Zn3S2Te in Cc, arsenic-on-sulfur substitution (site 1 of 2), site fraction 1/12 by SOGGA (remark: doubtful: the moment doesn't fit the electron count, so bands are partly filled on this k-mesh) => calculated maximum gap around the Fermi energy 1.137 eV, calculated HOMO-LUMO energy gap ΔEHL 0.000 eV
SrGaZr2N4 (strontium gallium zirconium nitride) in Cmcm by r²SCAN => absorption cross section per unit volume of a small sphere in water from 400 to 700 nm 6.1 μm²/μm³, absorption cross section per unit volume of a small sphere in water from 700 to 1350 nm 12 μm²/μm³
Sc2MnZnC in P4/mmm by r²SCAN (remark: metallic, and in good metals electrons carry most of the heat) => K/G 1.27, compressional wave velocity 6.84 km s⁻¹, transverse acoustic velocity 4.24 km s⁻¹, average sound speed v_avg 4.67 km s⁻¹, characteristic Debye temperature Θ 553 K, κ_min 1.3 W/m·K
Au2PtIn intermetallic in P4/mmm by r²SCAN => unscreened Drude plasma energy 6.63 eV, smallest principal value of unscreened ħω_p 5.59 eV, −ε1/ε2 at 633 nm 0.06, αs (opaque sample) 38 %, T_vis of a 10 nm film 29 %, spectral width of the hyperbolic regime 0.00 eV